DFT results

formula & space group & theory & density of states at the Fermi level with spin-orbit coupling [per eV per atom] & E_coh (SOC) [eV/atom] \\
\hline
Co3Ni2Ir2 & C2/m & DFT (r2SCAN) & 0.93 & 5.07 \\
Mn-Ni-Pt compound MnNi4Pt7 & P-1, No. 2 & DFT (r2SCAN) & 0.91 & 4.98 \\